DFT results

| Formula | Space group | System | Theory | Result |
|---|---|---|---|---|
| CuSnSb2 | I-42d | - | DFT-r2SCAN | density of electronic states g(E) within roughly 0.2 eV on either side of the Fermi level 0.502 states/eV per atom; modulus of rigidity (Hill average) 9.31 GPa; polycrystalline Young's modulus (Hill) 26.40 GPa; elastic stiffness constant C11 59.65 GPa; elastic stiffness constant C12 52.86 GPa; elastic stiffness constant C13 48.49 GPa |
| wurtzite gallium(III) nitride | P63mc | nearest-neighbor Ga_i–Ca_Ga pair | DFT-r2SCAN | (2+/0) level relative to the valence band maximum 2.46 eV |
| Nb2Cr4Si3C3 | C2/c | - | DFT-r2SCAN | plasma energy 2.21 eV; RMS Fermi velocity 1.96 ×10⁵ m/s; electrical resistivity times electron MFP 21.4 ×10⁻¹⁶ Ω m²; minimum plasma frequency 2.04 eV; ħω_p (max) 2.46 eV; resistivity–mean free path product along the best axis 17.8 ×10⁻¹⁶ Ω m² |
| MgHf2Zr3N6 | C2/m | - | DFT-r2SCAN | mean Mg Bader volume 4.6 Å3; mean Hf Bader volume 10.9 Å3; mean Zr Bader volume 11.4 Å3; mean N Bader volume 13.2 Å3 |
| Cu3AsSSe3 | Cm | - | PET-OMat-S (machine-learned potential) | bulk elastic modulus 66 GPa |
| RbLiN2H4S2O6 | P-1 | - | DFT-r2SCAN | C44 12.4 GPa; C55 11.0 GPa; C66 9.1 GPa; C14 -1.9 GPa; C15 -3.4 GPa; C16 -1.2 GPa |
| double perovskite Sr2GdSbO6 | - | at T = 300 K | DFT-r2SCAN | lattice thermal conductivity κL of an individual 100 nm crystallite along the a axis 2.3 W m-1 K-1; lattice thermal conductivity along the b axis within a single 100 nm grain 2.3 W m-1 K-1; lattice thermal conductivity along the c axis within a single 100 nm grain 2.2 W m-1 K-1 |
| KHoMo2O8 | Pbcn | - | DFT-r2SCAN | c-axis electron effective mass 2.5 m0; electron effective mass along the a axis 3.4 m0; conduction-band effective mass along b 19 m0 |
| Al3.778B0.222C3 | R-3m | random alloy | DFT-HSE06 | calculated band gap including spin-orbit coupling 2.22 eV; lowest direct bandgap Eg^dir at the computed k-points 2.96 eV; calculated bowing constant of the band gap -1.69 eV |
| In3Al4As7 | Cm | - | DFT-HSE06 | calculated largest Eg near the Fermi energy 1.464 eV; calculated energy gap between occupied and unoccupied states 1.464 eV |
| AgCd2GaTe4 | I-42m | - | HSE06+SOC | intrinsic conductivity per unit relaxation time (σ/τ) at T = 600 K 3e-05 ×10¹⁸ per Ω m s; intrinsic conductivity per unit relaxation time (σ/τ) at T = 900 K 0.0026 ×10¹⁸ per Ω m s |
| Y5ScCu4 | P4/mmm | - | DFT-r2SCAN | C11 117 GPa; C12 40.6 GPa; C13 41.3 GPa; C33 111 GPa; C44 37.5 GPa; C66 31.0 GPa |